[r2SCAN+U] Ra3MnNb2O9 (space group #164): Curie Weiss temperature = -19 K
[r²SCAN] FeAl2Se4 (space group #82): Curie Weiss temperature = -11 K
[r2SCAN+U+rVV10] MoSeCl3 (space group #15): Curie Weiss temperature = -1000 K
[r²SCAN] Cr2O3 (space group R-3c): Curie Weiss temperature = -181 K, fastest magnon speed = 16 km/s [experiment: Curie-Weiss temperature = -485 K (Al2O3 type)]
[r2SCAN+U] MgMnF5 (space group #2): Curie Weiss temperature = -42 K
[r2SCAN+U] EuPdSi (space group #198): Curie Weiss temperature = -15 K
[r2SCAN+rVV10] Rb3Bi2ZrTe6 (space group #12): Curie Weiss temperature = 23 K
[r²SCAN] Sc4RuAg (space group #123): Curie Weiss temperature = 193 K
[r²SCAN] Ag2VF8 (space group #12): Curie Weiss temperature = 212 K
[r2SCAN+U+rVV10] TlWBr6 (space group #15): Curie Weiss temperature = 6.7 K
[r2SCAN+U] Ag2CrO2(PO4) (space group #12): Curie Weiss temperature = 13 K
[r2SCAN+U+rVV10] K2MgMnCl6 (space group #166): Curie Weiss temperature = -9.6 K
[r2SCAN+U] CaLa2FeO6 (space group #12): Curie Weiss temperature = -24 K
[r²SCAN] NiCu (space group #51): Curie Weiss temperature = 170 K
[r2SCAN+U+rVV10] Cs2MnBr4 (space group #62): Curie Weiss temperature = -4.6 K
[r²SCAN] Ba4Cu3SnO9 (space group Pm-3n): Curie Weiss temperature = -288 K